{"compound": "15R-ZnS", "space_group": "R3m", "method": "Stillinger-Weber (force field)", "cell volume (hexagonal axes, 30 atoms) [Å³]": 592.5}
{"compound": "BaGeSb", "space_group": "P-6m2", "method": "PET-MAD-S 1.6 (machine-learned potential)", "unit cell volume (3 atoms) [Å³]": 98.43, "volume per atom [Å³]": 32.81}
{"compound": "In8CuCoPd2", "space_group": "I4/mmm", "method": "DFT-HSE06", "cell volume [Å³]": 504.4, "number of atoms in the cell": 24}
{"compound": "Pt2Zr2Sc", "space_group": "P4/mbm", "method": "DFT-r2SCAN", "unit cell volume [Å³]": 198.6, "number of atoms in the cell": 10}
{"compound": "InS", "space_group": "I4/mcm", "method": "DFT-PBEsol", "unit cell volume [Å³]": 386.7, "number of formula units Z": 8}
{"compound": "YB2C", "space_group": "Pmma", "method": "DFT-r2SCAN", "conventional cell volume [Å³]": 89.76, "number of formula units Z": 2}
{"compound": "Nb3In2S6", "space_group": "R32", "method": "r2SCAN+rVV10", "volume of the unit cell (hexagonal axes, 33 atoms) [Å³]": 710.2, "volume per atom [Å³]": 21.52}
{"compound": "Au2(SeO3)2(SeO4)", "space_group": "Cmc21", "method": "r2SCAN+D4", "cell volume (60 atoms) [Å³]": 883.8}
{"compound": "GaInBN3", "space_group": "P3m1", "method": "MACE-MPA-0 (machine-learned potential)", "unit cell volume (6 atoms) [Å³]": 65.52, "volume per atom [Å³]": 10.92}
{"compound": "Nb8Hg2N7", "space_group": "P-3m1", "method": "DFT-r2SCAN", "conventional cell volume (Z = 1) [Å³]": 208.6}
{"compound": "TiZrHfO6", "space_group": "P3m1", "method": "DFT-r2SCAN", "unit-cell volume [Å³]": 92.72, "number of atoms in the cell": 9, "volume per atom [Å³]": 10.30}
{"compound": "ZnIn2", "space_group": "I4/mcm", "method": "DFT (LDA)", "cell volume V (12 atoms) [Å³]": 249.7}
{"compound": "In4Cr2Se7S", "space_group": "Cm", "method": "PET-OMat-S (machine-learned potential)", "cell volume (28 atoms) [Å³]": 717.3}
{"compound": "PuBa2Li2O6", "space_group": "R-3m", "method": "DFT-r2SCAN", "unit cell volume (hexagonal axes, 33 atoms) [Å³]": 483.4}
{"compound": "NiCo2SnO6", "space_group": "C2/m", "method": "r2SCAN+U+rVV10", "cell volume V [Å³]": 842.4, "number of formula units Z": 8, "volume per atom [Å³]": 10.53}
{"compound": "ZrSi2", "space_group": "Cmcm", "method": "MS-PBEl", "conventional cell volume [Å³]": 200.5, "number of atoms in the cell": 12, "volume per atom [Å³]": 16.71}
{"compound": "PbZn5La2", "space_group": "Cmcm", "method": "DFT-r2SCAN", "unit cell volume [Å³]": 703.7, "number of atoms in the cell": 32}
{"compound": "BAlAsSb", "space_group": "P3m1", "method": "DFT-PBEsol", "volume of the conventional unit cell (4 atoms) [Å³]": 81.62, "volume per atom [Å³]": 20.41}
{"compound": "Cs2Rb2RhO4", "space_group": "Cm", "method": "DFT-PBEsol", "cell volume (18 atoms) [Å³]": 403.8, "volume per atom [Å³]": 22.43}
{"compound": "rhombohedral BiAlO3", "space_group": "R3c", "method": "vdW-DF3-opt2", "conventional cell volume (hexagonal axes) [Å³]": 333.6, "number of atoms in the cell": 30}
{"compound": "Co2Si5O12", "space_group": "I222", "method": "r2SCAN+U", "unit cell volume [Å³]": 535.8, "number of formula units Z": 2, "volume per atom [Å³]": 14.10}
{"compound": "Sr3Te2O9", "space_group": "P63/mmc", "method": "DFT-r2SCAN", "cell volume V (Z = 2) [Å³]": 387.0}
{"compound": "orthorhombic perovskite MnLaO3", "method": "r2SCAN+U", "unit-cell volume (20 atoms) [Å³]": 243.0}
{"compound": "AlTa2Zr3", "space_group": "Cmmm", "method": "r2SCAN+rVV10", "volume of the conventional unit cell (Z = 2) [Å³]": 240.5}